First-principles data

Calculations on Zr on C's site in Si2(CN2)N2 (Aea2) with DD-RSH-CAM yield a ZPL (e⁻ capture at q = +1) of 4.57 eV, a Franck–Condon relaxation energy on electron trapping by the +1 charge state of 1.28 eV, an emission peak energy for radiative electron capture in charge state +1 of 3.29 eV and a free-to-bound emission linewidth at 300 K (electron capture in charge state +1) of 0.76 eV.

With r2SCAN+rVV10, we obtain for C$_7$H$_{19}$CoN$_{12}$ (P-1) an energy above hull (E$_{hull}$) of 235 meV per atom, an atomisation energy per atom of 4.15 eV atom⁻¹ and a ρ$_{calc}$ of 1.67 g/cm^3.

Calculations on Cl$_6$Cs$_2$FeRb (Fm-3m) with HSE yield a computed minimum direct energy gap of 3.41 eV.

Calculations on α-Br$_8$Nb$_3$ with r2SCAN+rVV10 yield a B/G of 1.73, a speed of longitudinal sound waves of 3.26 km/s, a transverse speed of sound of 1.86 km/s, an average speed of sound of 2.07 km/s, a Debye temperature θ$_D$ of 209 K and a κ$_L$,min of 0.45 W/mK.